BiGa2AlS6 (space group C2/c, no. 15)
functional: HSE06
computed direct gap E_g^dir: 2.38 eV
computed E_g (with SOC): 1.88 eV
computed smallest same-k valence-to-conduction gap with SOC: 1.96 eV

Sr2ZrVO6 (space group P-1)
functional: HSE06
computed direct gap E_g^dir: 2.55 eV

KPdU2S4 (space group Cmcm, no. 63)
functional: HSE06
computed direct gap E_g^dir: 0.56 eV

Lu6IrBr10 (space group P-1, no. 2)
functional: HSE06
computed direct gap E_g^dir: 0.52 eV
computed E_g (with SOC): 0.44 eV

PbLuAuS3 (space group Cmcm, no. 63)
functional: HSE06
computed direct gap E_g^dir: 2.12 eV
computed E_g (with SOC): 1.51 eV
computed smallest same-k valence-to-conduction gap with SOC: 1.87 eV

YMoN3 (space group P21/m)
functional: GW (G0W0 from r²SCAN)
computed direct gap E_g^dir: 2.37 eV
Z_VBM: 0.75
Z_CBM: 0.76
computed E_g (with SOC): 2.27 eV
computed smallest same-k valence-to-conduction gap with SOC: 2.37 eV

Dy(SO4)F (space group Pnma)
functional: HSE06
remark: 4f levels left out
computed direct gap E_g^dir: 8.23 eV

Al2Si2O5(OH)4 (space group P1, no. 1)
functional: HSE06
computed direct gap E_g^dir: 7.17 eV

Si2O3Br2 (space group I213, no. 199)
functional: HSE06
computed direct gap E_g^dir: 6.07 eV
computed E_g (with SOC): 5.86 eV

YIn2CrS6 (space group R3, no. 146)
functional: HSE06
computed direct gap E_g^dir: 2.64 eV

Mn2PdO6 (space group C2/m, no. 12)
functional: r²SCAN+U+rVV10
computed direct gap E_g^dir: 1.88 eV

2H-CuAlO2 (space group P63/mmc)
functional: HSE06
computed direct gap E_g^dir: 3.94 eV
computed E_g (with SOC): 3.50 eV